r2SCAN+rVV10 run on UOICl (space group R3m) finished: oxygen electric field gradient (Vzz) = -2.77 ×10²¹ V/m², quadrupole asymmetry parameter for oxygen = 0.47, O NQCC (absolute value) = 1.71 MHz, highest pure quadrupole resonance frequency of oxygen = 0.494 MHz, iodine electric field gradient (Vzz) = 14.6 ×10²¹ V/m², quadrupole asymmetry parameter for iodine = 0.26
r2SCAN run on YbAuSi (space group Imm2) finished: 5d-projected local density of states at the Fermi level per eV per ytterbium atom = 0.45, 4f-projected local density of states at the Fermi level per eV per ytterbium atom = 0.66, 5d-projected local density of states at the Fermi level per eV per gold atom = 0.055, 3p-projected local density of states at the Fermi level per eV per silicon atom = 0.19
r2SCAN with HSE06 band edges run on rhombohedral La3 O6 Y1 (space group R-3), fluorine atom occupying an oxygen lattice site, 18f site, fractional coordinates 0.03, 0.21, 0.41 finished: ZPL (h⁺ capture at q = 0) = 4.95 eV, Franck–Condon shift for hole capture at charge 0 = 1.14 eV, mean phonon energy of the q → q + 1 hole-capture transition with q = 0 = 42 meV, lower bound on the HR factor for hole capture at charge 0 = 27.1, vertical emission energy for radiative hole capture by the 0 state = 3.81 eV
r2SCAN run on Hf3Zr2Ge3 (space group P63/mcm) finished: atomic volume = 19 Å3/atom
r2SCAN run on monoclinic Ag1 B1 S2 (space group P21) (remark: signs depend on the cell's orientation) finished: piezoelectric coefficient d14 = -5.3 pC/N, piezoelectric coefficient d16 = -17.1 pC/N, piezoelectric coefficient d21 = -13.0 pC/N, piezoelectric coefficient d22 = 8.3 pC/N, piezoelectric coefficient d23 = -0.9 pC/N, piezoelectric coefficient d25 = -2.9 pC/N
r2SCAN+U run on monoclinic Mn5 O12 V4 (space group C2/c) finished: effective DOS Nv (T = 300 K) = 6.1e+20 per cm³, VB1–VB2 splitting in the spin channel of the VBM = 0.00 eV, energy separation between the spin-up and spin-down valence-band maxima = 0.05 eV
r2SCAN run on Ta2Cr4Zn3N3 (space group C2/c) finished: ρ × λ (worst axis) = 102 ×10⁻¹⁶ Ω m²
PBEsol run on orthorhombic S4 Ta1 V1 (space group P21212) finished: density of electronic states g(E) within roughly 0.4 eV on either side of the Fermi level = 0.622 states/eV per atom, total energy with respect to the P2/c-ordered phase = 0.021 meV per atom